rhombohedral Fr2BaP2O6 (R-3m) by r2SCAN => first-neighbor distance r(P–O) 1.54 Å, first-neighbor distance r(Ba–O) 2.67 Å, first-neighbor distance r(Fr–O) 3.25 Å
tetragonal Ca4InSb (P4/mmm) by r2SCAN => first-neighbor distance r(Ca–In) 3.23 Å, first-neighbor distance r(Ca–Sb) 3.31 Å
Ra5AmO6 (C2/m) by r2SCAN => first-neighbor distance r(Am–O) 2.52 Å, first-neighbor distance r(Ra–O) 2.74 Å
tetragonal Sr2MgCu4Ga3 (P-4m2) by r2SCAN => first-neighbor distance r(Cu–Ga) 2.47 Å, first-neighbor distance r(Mg–Cu) 2.62 Å, first-neighbor distance r(Sr–Cu) 3.28 Å
BaIr4In2Ge4 (I-42m) by r2SCAN => first-neighbor distance r(Ir–Ge) 2.40 Å, first-neighbor distance r(Ir–In) 2.81 Å, first-neighbor distance r(Ba–Ge) 3.27 Å
monoclinic ErCuW2O8 (P2/c) by r2SCAN => first-neighbor distance r(W–O) 1.79 Å, first-neighbor distance r(Cu–O) 2.03 Å, first-neighbor distance r(Er–O) 2.19 Å
Y2RhPt (Fm-3m) by r2SCAN => first-neighbor distance r(Y–Pt) 2.99 Å, first-neighbor distance r(Y–Rh) 2.99 Å
orthorhombic Ba12MgZn5 (Immm) by r2SCAN => distance between nearest zinc atoms 2.52 Å, first-neighbor distance r(Ba–Zn) 3.44 Å, first-neighbor distance r(Ba–Mg) 3.85 Å
RbCuO (I4/mmm) by r2SCAN => first-neighbor distance r(Cu–O) 1.82 Å, first-neighbor distance r(Rb–O) 2.85 Å
FrSb(AsO4)2 (P-3) by r2SCAN => first-neighbor distance r(As–O) 1.63 Å, first-neighbor distance r(Sb–O) 1.97 Å, first-neighbor distance r(Fr–O) 3.22 Å
moganite (SiO2) (C2/c) by r2SCAN => first-neighbor distance r(Si–O) 1.61 Å
triclinic BaRuF6 (P-1) by r2SCAN => first-neighbor distance r(Ru–F) 1.89 Å, first-neighbor distance r(Ba–F) 2.78 Å